Task: estimate the DFT-HSE06 result for Si 2p3/2 core-level photoemission in hexagonal Al4SiC4 (P6_3mc, No. 186).
Answer: binding energy from the valence band top 99.50 eV

Task: estimate the DFT-r2SCAN result for Y2Ru3Zn (R-3m).
Answer: electrons per atom (filled shells, Y 4d) 2.2, band centre from the Fermi level (filled shells, Y 4d) -2.26 eV, electrons per atom (filled shells, Ru 4d) 7.4, band centre from the Fermi level (filled shells, Ru 4d) -2.31 eV, electrons per atom (filled shells, Zn 3d) 9.9 and band centre from the Fermi level (filled shells, Zn 3d) -7.29 eV

Q: What does DFT-HSE06 give for tetragonal SrTe3O8 (P4_2/m, No. 84)?
A: The electronic permittivity is 4.49, the refractive index is 2.12, the birefringence is 0.267, the reflectance below the gap is 0.129 and the electronic polarisability is 20.5 Å³ per formula unit.

Q: What does r2SCAN+rVV10 give for CsAgTcBr6 (P312)?
A: The electron density of states mass is 9.1 m_e, the effective density of conduction states at 300 K is 6.9e+20 per cm³, the distance to the next conduction band of its spin is 0.01 eV, the hole mass is 26 m_e, the hole density of states mass is 15 m_e and the effective density of valence states at 300 K is 1.5e+21 per cm³.

Q: What does DFT-PBEsol give for Sr2PdAg (P4/mmm)?
A: The lowest optical phonon at the zone centre (negative if imaginary) is 61.90 cm⁻¹, the resistivity from phonons at 300 K (in the basal plane) is 14.32 μΩ cm, the resistivity from phonons at 300 K (along c) is 15.72 μΩ cm, the electron-phonon coupling constant λ is 0.277 and the electrons' mean free path at 300 K is 11.82 nm.

Task: estimate the PET-OMat-S (machine-learned potential) result for rhombohedral CsNa2LaI6 (R3, No. 146).
Answer: bulk modulus 9 GPa

Task: estimate the DFT-r2SCAN result for orthorhombic Ca5Pt (Pnma, No. 62).
Answer: mean Bader basin volume (Ca) 26.7 Å³ and mean Bader basin volume (Pt) 65.4 Å³

Task: estimate the r2SCAN+rVV10 result for C14H15N3S (P-1).
Answer: electrons per atom (filled shells, C 2p) 2.8, band centre from the valence band top (filled shells, C 2p) -5.03 eV, electrons per atom (filled shells, H 1s) 0.6, band centre from the valence band top (filled shells, H 1s) -5.84 eV, electrons per atom (filled shells, N 2p) 3.5 and band centre from the valence band top (filled shells, N 2p) -5.67 eV

Q: What does DFT-r2SCAN give for CaAgSeF (P4/nmm)?
A: The electronic permittivity is 5.44, the ionic permittivity is 13.8, the refractive index is 2.33, the birefringence is 0.249, the reflectance below the gap is 0.160 and the electronic polarisability is 10.5 Å³ per formula unit.

Task: estimate the DFT-HSE06 result for CdSnTeO6 (P312).
Answer: lattice constant a 5.271 Å, lattice constant c 4.847 Å, density 6.475 g/cm³ and mean distance to the nearest neighbour 1.988 Å

Q: What does r2SCAN+U give for VP2O7 (P-1)?
A: The electrons per atom (filled shells, V 3d) is 2.9, the band centre from the valence band top (filled shells, V 3d) is -3.73 eV, the electrons per atom (filled shells, P 3p) is 1.1, the band centre from the valence band top (filled shells, P 3p) is -6.37 eV, the electrons per atom (filled shells, O 2p) is 5.0 and the band centre from the valence band top (filled shells, O 2p) is -3.96 eV.

Q: What does DFT-r2SCAN give for orthorhombic LaIr2B2 (Fddd, No. 70)?
A: The volume is 15.3 Å³/atom.

Task: estimate the DFT-r2SCAN result for Sc2NiAs2 (P63/mmc).
Answer: reflectance (450 nm) 42 %, reflectance (550 nm) 43 %, reflectance (633 nm) 40 % and reflectance (650 nm) 40 %

Q: What does DFT-PBEsol give for Sc2Se3 (P21/m)?
A: The formation energy is -1.69 eV/atom.

Task: estimate the DFT (LDA) result for BaBi2HfO6 (R3) (+2.25% shear strain between [0001] and [1-100]).
Answer: theoretical band gap 2.93 eV

Q: What does PBEsol+DMFT at 600 K with a fixed double counting give for orthorhombic ordered CrMn2Ge0.5Si0.5C (Amm2, No. 38) (double counting: fixed, bands: pbesol, kelvin: 600)?
A: The magnetic ions' share of the states at the poorer edge of the gap by DMFT, taken as 0 if there is no gap or a wide band sets it is 0.00 %.

Q: What does DFT-r2SCAN give for cubic MnNiPtAl (F-43m, No. 216)?
A: The interband ε2 (3 eV) is 8.9 and the interband ε2 (5 eV) is 6.6.

Q: What does r2SCAN+rVV10 give for rhombohedral Y8BTe4S3 (R-3m, No. 166)?
A: The absorption of a small sphere in water (400 to 700 nm) is 20 μm²/μm³ and the absorption of a small sphere in water (700 to 1350 nm) is 10 μm²/μm³.

Task: estimate the a learned potential result for amorphous Si7Sb25Te12.9Se55.1 (remark: the network and its density may be an artifact of the potential).
Answer: density 4.835 g/cm³ and number density 31.516 atoms/nm³

Task: estimate the r2SCAN+SOC result for holes in Se2S (C2).
Answer: highest power factor over relaxation time (300 K) 26 ×10¹⁰ W/(m K² s), highest power factor over relaxation time (600 K) 53 ×10¹⁰ W/(m K² s) and highest power factor over relaxation time (900 K) 75 ×10¹⁰ W/(m K² s)

Q: What does r2SCAN shifted to the HSE06 gap give for orthorhombic CsVOF4 (Pnma, No. 62)?
A: The onset of direct absorption at 1 per μm is 5.51 eV, the theoretical onset above band gap is 0.00 eV, the onset of direct absorption at 10 per μm is 6.30 eV, the direct absorption at 589 nm is 0.00 per μm and the efficiency of an ideal solar cell 0.5 μm thick by direct absorption is 0.0 %.

Q: What does r2SCAN with HSE06 band edges give for O vacancy in SrNb2V2O11 (Cm) (site 4b at 0.47 0.26 0.74) (remark: further charges may be stable; By its imaginary polar vibration the perfect crystal would distort at 0 K, and these numbers are for the undistorted form)?
A: The zero phonon line (hole capture at charge +1) is 3.25 eV, the relaxation energy (hole capture at charge +1) is 1.20 eV, the mean phonon energy (hole capture at charge +1) is 80 meV, the lower bound on the Huang Rhys factor (hole capture at charge +1) is 15.1, the classical barrier to nonradiative capture (hole capture at charge +1) is 0.87 eV and the emission peak if radiative (hole capture at charge +1) is 2.05 eV.

Task: estimate the WC result for Zr3Ti3Sn2 (P-6m2) (1 + 1 superlattice).
Answer: reflectance at 589 nm 54.15 %, refractive index at 589 nm 2.971, extinction coefficient at 589 nm 3.186, refractive index at 193 nm 1.209 and extinction coefficient at 193 nm 2.542

Q: What does DFT-r2SCAN give for rhombohedral HoBe3As3 (R-3, No. 148)?
A: The hole mass (in the ab plane) is 0.24 m_e and the hole mass (along c) is 0.43 m_e.

Task: estimate the DFT-r2SCAN result for cubic Hf3GeO8 (P-43m, No. 215).
Answer: rms displacement along one axis at 0 K (Hf) 0.027 Å, rms displacement along one axis at 0 K (Ge) 0.033 Å and rms displacement along one axis at 0 K (O) 0.051 Å

Task: estimate the DFT-r2SCAN result for triclinic YO2 (P-1, No. 2).
Answer: energy above hull 72 meV/atom, cohesive energy 6.43 eV/atom and density 4.95 g/cm³

Q: What does DFT-r2SCAN give for monoclinic Rb2Li4Gd4S9 (C2/m, No. 12)?
A: The mean Bader charge (Rb) is 0.82 e, the mean Bader charge (Li) is 0.88 e, the mean Bader charge (Gd) is 1.93 e and the mean Bader charge (S) is -1.43 e.

Task: estimate the DFT-PBEsol result for rhombohedral Ba2MnGa2O6 (R-3m, No. 166).
Answer: net magnetic moment 0.27 μB/atom

Task: estimate the DFT-PBEsol result for tetragonal Ru4Ni3PtAl8 (I4/mmm, No. 139).
Answer: volume 12.7 Å³/atom

Q: What does r2SCAN+rVV10 give for RbKBa2Br6 (R3)?
A: The hole mass (in the ab plane) is 16 m_e and the hole mass (along c) is 8.3 m_e.

Task: estimate the r2SCAN+rVV10 result for monoclinic Li2CaCeTe4 (P2/m, No. 10).
Answer: hole mass (at 12° from the normal to the bc plane) 0.66 m_e, hole mass (at 12° from c) 2.1 m_e and hole mass (along b) 2.4 m_e

Task: estimate the DFT-r2SCAN result for rhombohedral RhAu6Zn12 (R-3m, No. 166).
Answer: interband ε2 (3 eV) 11 and interband ε2 (5 eV) 4.9